Computed values

* SnV4Pb5O15 (Cm): PBE+U unit cell volume 739.0 Å³, number of atoms in the cell 50, volume per atom 14.78 Å³
* MnZn2S3 (I-4m2): GGA-PBEsol unit cell volume 231.8 Å³, number of atoms in the cell 12, volume per atom 19.32 Å³
* Sn8AuPdLa4 (Cm): GGA-PBEsol volume of the conventional unit cell (Z = 2) 745.0 Å³, volume per atom 26.61 Å³
* Al2Tm5Ge (Fmmm): r²SCAN conventional cell volume (64 atoms) 1548 Å³